ScCoSb in Pnma, #62 was studied in r²SCAN, where its total magnetic moment per formula unit equals 1.0 μB.
Within r²SCAN, Mn2RuGe in F-43m, #216 is found to have a total magnetic moment per formula unit of 0.00 μB.
Sc4As3 in I-43d, #220 was studied in r²SCAN, where its total magnetic moment per formula unit equals 2.56 μB.
YAg3Ti4O12 in Im-3 was studied in r²SCAN, where its total magnetic moment per formula unit equals 2.0 μB.
Within r²SCAN, GdSBr in P2_1/c, #14 is found to have a total magnetic moment per formula unit of 0.00 μB.
Within r²SCAN+rVV10, brannerite-type MnV2O6 in C2/m is found to have a total magnetic moment per formula unit of 0.00 μB.
Within r²SCAN, CaPr7Nb8O32 in C2, #5 (remark: 4f moments left out; the magnetic order is undecided) is found to have a total magnetic moment per formula unit of 0.72 μB.
Within PBE+U, Li5FeSi2O8 in C2, #5 (remark: other calculations of this phase find no net moment) is found to have a total magnetic moment per formula unit of 5.01 μB.
Within r²SCAN, HfZrCo4Si2 in P-6m2, #187 is found to have a total magnetic moment per formula unit of 0.00 μB.
Cu2FeAsO6 in P1, #1 was studied in r²SCAN+U, where its total magnetic moment per formula unit equals 0.00 μB.
Within r²SCAN+rVV10, BaLa3Ga4 in P2_1/m, #11 is found to have a total magnetic moment per formula unit of 0.00 μB.
barium hexahydroxocuprate(II) in P2_1/c, #14 was studied in r²SCAN+U, where its total magnetic moment per formula unit equals 0.00 μB.